Calculated properties

Compound  Symmetry  System  Functional  Result
FrAgSnCl₂F₄  C2, #5  +1.6% biaxial strain in the (001) plane, other dimensions held  PET-MAD-S 1.6 (machine-learned potential)  energy difference ΔE with respect to the unstrained lattice 2.176 meV/atom; average in-plane stress (σ_xx + σ_yy)/2 (tensile > 0) 0.827 GPa
C₁₄H₁₄MnN₁₀  P2₁/c, #14  (100) facet, H (out of HN) termination above C, N, H, C, C, H, H, C, C, H, C, C, H, H, N, N, H, H, C, C, H, C, C, H, H, C, C, H, N, C, N, N, HN and Mn, from the bulk band edges  hybrid DFT (HSE06)  conduction band minimum below the vacuum level 3.36 eV